DFT results

| compound | space group | system | theory | remark | result |
|---|---|---|---|---|---|
| Mn2SiO6 | P42/mnm | - | r²SCAN+U | - | crystallographic density Dx 4.94 g/cm3; energy relative to competing phases 53 meV/atom |
| KZn(HSO4)(SO4)·2H2O | P1 | - | r2SCAN meta-GGA | - | energy offset between the first and second valence bands 0.10 eV |
| CdCO2I2 | P21/c | - | HSE06 hybrid DFT | - | calculated bandgap 3.4 eV |
| Cr4BC | P4/mbm | - | DFT (PBEsol) | - | formation energy per atom -0.2 eV atom⁻¹ |
| Sb6SeS5 | P1 | external pressure of 1 GPa | HSE06+D3(BJ) | - | calculated bandgap 0.0 eV |
| CoPt7 | Fm-3m | without spin polarization | TM | doubtful: it includes the strain energy of another functional's geometry | relative energy (reference: run with ferromagnetic initial moments) 849.9 meV per Co atom |
| Mg2FeNb2O8 | C2/c | - | r2SCAN meta-GGA | the magnetic order is undecided | max. atomic moment 3.45 Bohr magnetons; magnetization 0.32 T; energy change from FM to the most stable non-FM ordering 0.0 meV per magnetic atom |
| (01-12)-oriented Mn6Co5Ga surface | P3m1 | - | r2SCAN meta-GGA | - | surface energy σ 2.4 J m-2 |
| SrPt3Al2 | P6/mmm | - | PBEsol + SOC | - | plasma energy ħω_p along a 2.8 eV; Drude plasma energy ħω_p in the c direction 7.6 eV |
| YMgNi2Ga2 | P-3m1 | - | r2SCAN meta-GGA | - | C_abs/V of a small sphere in water (400–700 nm) 24 μm²/μm³; C_abs/V of a small sphere in water (700–1350 nm) 5.2 μm²/μm³ |
| PdGe2 | Pnnm | - | HSE12s | without LO-TO splitting | highest Γ-point phonon frequency 243 cm⁻¹ |
| CaCl2-type CaBr2 | Pnnm | holes | HSE06 + SOC | - | Seebeck coefficient S at room temperature and doping concentration 1e+18 cm⁻³ 497 μV K⁻¹; Seebeck coefficient S at room temperature and doping concentration 1e+19 cm⁻³ 302 μV K⁻¹; Seebeck coefficient S at room temperature and doping concentration 1e+20 cm⁻³ 136 μV K⁻¹; Seebeck coefficient S at room temperature and doping concentration 1e+21 cm⁻³ 77 μV K⁻¹ |
| La5SnGe2 | I4/mcm | - | r2SCAN meta-GGA | - | absolute value of the spin moment μS at the La site (SOC included) 0.20 Bohr magnetons; net μ_spin (SOC) 2.77 μB per formula unit |
| Ca9In4H | I4/m | - | r2SCAN meta-GGA | - | Drude plasma frequency 1.81 eV; root mean square (RMS) electron velocity on the Fermi surface 2.30 ×10⁵ m/s; product of electrical resistivity ρ and carrier mean free path λ 37.7 ×10⁻¹⁶ Ω m²; lowest Drude plasma frequency 1.56 eV; ωp,max 1.92 eV; ρ0λ along the best axis 34.5 ×10⁻¹⁶ Ω m² |
| MgAl2Se4 | R-3m | Al monovacancy (V_Al) | HSE06 hybrid DFT | further charges may be stable | E(-1/+1) - E_VBM 0.69 eV; E_CBM - E(-1/+1) 1.39 eV; E(-3/-1) - E_VBM 1.24 eV; E_CBM - E(-3/-1) 0.84 eV |
| chalcopyrite MgGeAs2 | - | - | B3LYP | - | calculated largest energy gap near the Fermi level 1.486 eV; calculated HOMO-LUMO gap 1.486 eV |